Task: estimate the DFT-r2SCAN result for TaNiP (Pnma).
Answer: Ta 5d partial density of states at the Fermi level per eV per Ta atom 0.20, Ni 3d partial density of states at the Fermi level per eV per Ni atom 0.13 and P 3p partial density of states at the Fermi level per eV per P atom 0.043

Q: What does DFT-r2SCAN give for LaCo4Cu (P-6m2)?
A: The La 5d partial density of states at the Fermi level per eV per La atom is 0.55, the La 4f partial density of states at the Fermi level per eV per La atom is 0.071, the Co 3d partial density of states at the Fermi level per eV per Co atom is 0.75 and the Cu 3d partial density of states at the Fermi level per eV per Cu atom is 0.096.

Q: What does DFT-r2SCAN give for Mn3Pd2Pt3 (Cmmm)?
A: The Mn 3d partial density of states at the Fermi level per eV per Mn atom is 0.17, the Pd 4d partial density of states at the Fermi level per eV per Pd atom is 0.46 and the Pt 5d partial density of states at the Fermi level per eV per Pt atom is 0.56.

Q: What does DFT-r2SCAN give for CeAcB12 (P4/mmm)?
A: The Ce 5d partial density of states at the Fermi level per eV per Ce atom is 0.29, the Ce 4f partial density of states at the Fermi level per eV per Ce atom is 1.02, the Ac 6d partial density of states at the Fermi level per eV per Ac atom is 0.21, the Ac 5f partial density of states at the Fermi level per eV per Ac atom is 0.098 and the B 2p partial density of states at the Fermi level per eV per B atom is 0.064.

Task: estimate the DFT-r2SCAN result for PdGeSe (Pca2_1).
Answer: Pd 4d partial density of states at the Fermi level per eV per Pd atom 0.008, Ge 4s partial density of states at the Fermi level per eV per Ge atom 0.002, Ge 4p partial density of states at the Fermi level per eV per Ge atom 0.018 and Se 4p partial density of states at the Fermi level per eV per Se atom 0.027

Q: What does DFT-r2SCAN give for La2Pd4Pt2P (I4/mmm)?
A: The La 5d partial density of states at the Fermi level per eV per La atom is 0.31, the La 4f partial density of states at the Fermi level per eV per La atom is 0.039, the Pd 4d partial density of states at the Fermi level per eV per Pd atom is 0.12, the Pt 5d partial density of states at the Fermi level per eV per Pt atom is 0.14 and the P 3p partial density of states at the Fermi level per eV per P atom is 0.16.

Task: estimate the DFT-r2SCAN result for La3Rh6Bi5 (Pmmn).
Answer: La 5d partial density of states at the Fermi level per eV per La atom 0.50, La 4f partial density of states at the Fermi level per eV per La atom 0.090, Rh 4d partial density of states at the Fermi level per eV per Rh atom 0.65, Bi 6s partial density of states at the Fermi level per eV per Bi atom 0.023 and Bi 6p partial density of states at the Fermi level per eV per Bi atom 0.33

Q: What does DFT-r2SCAN give for La3Ni7Si4 (C2/m)?
A: The La 5d partial density of states at the Fermi level per eV per La atom is 0.79, the La 4f partial density of states at the Fermi level per eV per La atom is 0.080, the Ni 3d partial density of states at the Fermi level per eV per Ni atom is 0.67 and the Si 3p partial density of states at the Fermi level per eV per Si atom is 0.50.

Q: What does DFT-r2SCAN give for FeCoP4 (P2/m)?
A: The Fe 3d partial density of states at the Fermi level per eV per Fe atom is 0.30, the Co 3d partial density of states at the Fermi level per eV per Co atom is 0.13 and the P 3p partial density of states at the Fermi level per eV per P atom is 0.071.

Task: estimate the DFT-r2SCAN result for Ti3VRu2 (P4/mmm).
Answer: Ti 3d partial density of states at the Fermi level per eV per Ti atom 0.64, V 3d partial density of states at the Fermi level per eV per V atom 0.77 and Ru 4d partial density of states at the Fermi level per eV per Ru atom 0.15

Task: estimate the DFT-r2SCAN result for Nb4Ru (C2/m).
Answer: Nb 4d partial density of states at the Fermi level per eV per Nb atom 0.62 and Ru 4d partial density of states at the Fermi level per eV per Ru atom 0.57

Task: estimate the r²SCAN+U result for Cu3Fe(PO4)4 (Pm).
Answer: Cu 3d partial density of states at the Fermi level per eV per Cu atom 0.11, Fe 3d partial density of states at the Fermi level per eV per Fe atom 0.063, P 3p partial density of states at the Fermi level per eV per P atom 0.003 and O 2p partial density of states at the Fermi level per eV per O atom 0.19

Q: What does DFT-r2SCAN give for Mn2WGa (Fm-3m)?
A: The Mn 3d partial density of states at the Fermi level per eV per Mn atom is 0.42, the W 5d partial density of states at the Fermi level per eV per W atom is 0.39, the Ga 4s partial density of states at the Fermi level per eV per Ga atom is 0.034 and the Ga 4p partial density of states at the Fermi level per eV per Ga atom is 0.13.

Q: What does DFT-r2SCAN give for Ga6Al (P4/mmm)?
A: The Ga 4s partial density of states at the Fermi level per eV per Ga atom is 0.11, the Ga 4p partial density of states at the Fermi level per eV per Ga atom is 0.24 and the Al 3p partial density of states at the Fermi level per eV per Al atom is 0.18.

Q: What does DFT-r2SCAN give for SrRh2As2 (I4/mmm)?
A: The Sr 4d partial density of states at the Fermi level per eV per Sr atom is 0.44, the Rh 4d partial density of states at the Fermi level per eV per Rh atom is 0.81, the As 4s partial density of states at the Fermi level per eV per As atom is 0.032 and the As 4p partial density of states at the Fermi level per eV per As atom is 0.40.

Task: estimate the DFT-r2SCAN result for Ba3PdAg (Cmcm).
Answer: Ba 5d partial density of states at the Fermi level per eV per Ba atom 0.75, Pd 4d partial density of states at the Fermi level per eV per Pd atom 0.038 and Ag 4d partial density of states at the Fermi level per eV per Ag atom 0.015

Q: What does DFT-r2SCAN give for Sr2NiAgN (P4/mmm)?
A: The Sr 4d partial density of states at the Fermi level per eV per Sr atom is 0.42, the Ni 3d partial density of states at the Fermi level per eV per Ni atom is 0.67, the Ag 4d partial density of states at the Fermi level per eV per Ag atom is 0.017 and the N 2p partial density of states at the Fermi level per eV per N atom is 0.38.

Task: estimate the DFT-r2SCAN result for Pu (P63/mmc).
Answer: Pu 6d partial density of states at the Fermi level per eV per Pu atom 0.56 and Pu 5f partial density of states at the Fermi level per eV per Pu atom 1.46

Q: What does DFT-r2SCAN give for MnNi2Cu (I-4m2)?
A: The Mn 3d partial density of states at the Fermi level per eV per Mn atom is 0.35, the Ni 3d partial density of states at the Fermi level per eV per Ni atom is 1.19 and the Cu 3d partial density of states at the Fermi level per eV per Cu atom is 0.15.

Task: estimate the DFT-r2SCAN result for CuTaTe2 (P21/m).
Answer: Cu 3d partial density of states at the Fermi level per eV per Cu atom 0.095, Ta 5d partial density of states at the Fermi level per eV per Ta atom 0.67, Te 5s partial density of states at the Fermi level per eV per Te atom 0.008 and Te 5p partial density of states at the Fermi level per eV per Te atom 0.19

Q: What does DFT-r2SCAN give for delta-YH2?
A: The Y 4d partial density of states at the Fermi level per eV per Y atom is 0.59 and the H 1s partial density of states at the Fermi level per eV per H atom is 0.005.

Task: estimate the DFT-r2SCAN result for Ni2AgGa (P4/mmm).
Answer: Ni 3d partial density of states at the Fermi level per eV per Ni atom 0.32, Ag 4d partial density of states at the Fermi level per eV per Ag atom 0.034, Ga 4s partial density of states at the Fermi level per eV per Ga atom 0.085 and Ga 4p partial density of states at the Fermi level per eV per Ga atom 0.14

Task: estimate the r²SCAN+rVV10 result for YCBr (C2/m).
Answer: Y 4d partial density of states at the Fermi level per eV per Y atom 0.45, C 2p partial density of states at the Fermi level per eV per C atom 0.22 and Br 4p partial density of states at the Fermi level per eV per Br atom 0.041

Task: estimate the DFT-r2SCAN result for V2Mn12P7 (P-6).
Answer: V 3d partial density of states at the Fermi level per eV per V atom 0.72, Mn 3d partial density of states at the Fermi level per eV per Mn atom 0.38 and P 3p partial density of states at the Fermi level per eV per P atom 0.057